First-principles data

- SrB2O4 (Pbcn, no. 60), Sr interstitial (Sr_i): HSE06 (remark: further charges may be stable) ε(+2/+1) − Ev 5.22 eV, Ec − ε(+2/+1) 1.61 eV, ε(+1/0) − Ev 5.43 eV, Ec − ε(+1/0) 1.41 eV